[DFT (r2SCAN)] VFeRhPt in Pmmm, +1% uniaxial strain along [001], other dimensions held (remark: doubtful): mean nearest-neighbour distance = 2.655 Å, minimum distance from Rh to its nearest neighbors = 2.655 Å, longest Rh–X distance (X = first-shell neighbor) = 2.735 Å